DFT results

Calculations on ReRh2 (Cmcm) with linear response in PBEsol yield an electron-phonon coupling constant of 0.35.
With PBEsol, we obtain for Sc2GaN3 (I4/mmm) (-4.5% uniaxial strain along [001]) a theoretical E<sub>g</sub>^dir of 0.361 eV.
With PBEsol, we obtain for YAuGe (P63mc) (remark: doubtful) a density of electronic states g(E) within roughly 0.2 eV on either side of the Fermi level of 0.148 states/eV per atom.
With PBEsol, we obtain for AgPt (P4/mmm) a density of electronic states g(E) within roughly 0.2 eV on either side of the Fermi level of 0.676 states/eV per atom, a mean Fermi velocity ⟨v<sub>F</sub>⟩ of 5.489 10⁵ m/s, a G<sub>VRH</sub> of 49.83 GPa, an E<sub>Hill</sub> of 137.6 GPa, an elastic constant C<sub>11</sub> of 324.4 GPa and an elastic constant C<sub>12</sub> of 111.5 GPa.
With PBE, we obtain for Ba4Mo3O13 (I-43m) a density of 4.89 g/cc, a formation energy with respect to competing phases of 67 meV atom⁻¹ and a cohesion energy of 5.86 eV/atom.
With PBE+D3(BJ), we obtain for a two-dimensional structure of O1-cobalt dioxide (1 monolayer) an energy of cleavage of 0.31 J m-2.
Calculations on SrGeTeS (Pmn2<sub>1</sub>) with an independent-particle absorption spectrum (r2SCAN, shifted to HSE06's gap) (remark: by direct transitions alone, 0.03 eV above the indirect gap) yield a photon energy at α = 1 × 10⁴ cm⁻¹ of 1.30 eV.
Calculations on NaAsF<sub>4</sub> (C2) with PBEsol yield a volume per atom of 17.6 A^3/atom.
Calculations on Al<sub>2</sub>Sc<sub>3</sub>N<sub>5</sub> (C2/m) ((100) in-plane biaxial strain of +3%, no out-of-plane cell relaxation) with r²SCAN yield a theoretical E<sub>g</sub>^dir of 1.922 eV.
With r²SCAN, we obtain for Ca<sub>3</sub>C<sub>3</sub>S (Cm) a magnetic moment per atom of 0.00 μB per atom.
Calculations on Mg<sub>2</sub>Cs<sub>3</sub>F<sub>7</sub> (I4/mmm) with r²SCAN yield a theoretical E<sub>gap</sub> of 7.46 eV.
With RPBE, we obtain for KTaO3 (Pm-3m) a theoretical E<sub>gap</sub> of 2.22 eV. Experiment gives it a band gap of 3.5 eV (n-type).